Calculated properties

* hexagonal GaYO3 (P63cm): r2SCAN+rVV10 formation energy from the elements -3.05 eV/atom
* AlAg3Sr4 (Pmm2): r²SCAN main component V_zz of the EFG tensor at Al 1.59 ×10²¹ V/m², (V_xx − V_yy)/V_zz at the Al site 0.60, magnitude of C_Q(Al) 5.65 MHz, frequency of the uppermost Al NQR line 1.60 MHz
* Mg3Y9C2 (P-3m1): r²SCAN modulus of rigidity (G) 25.3 GPa, elastic modulus 65.6 GPa, lateral contraction ratio ν 0.30, crystallographic density D_x 3.96 g/cm³, inverse volume compressibility 53.5 GPa, universal anisotropy index (5G_V/G_R + K_V/K_R − 6) 2.6
* Ba2SiSe4 (P21/m), vanadium replacing silicon: r2SCAN+rVV10 with HSE06 band edges charge-state transition level (+1/0) referenced to the VBM 1.20 eV, charge-state transition level (+1/0) under the CBM 2.05 eV, charge-state transition level (0/−1) referenced to the VBM 1.71 eV, charge-state transition level (0/−1) under the CBM 1.54 eV, charge-state transition level (−1/−2) referenced to the VBM 2.98 eV, charge-state transition level (−1/−2) under the CBM 0.27 eV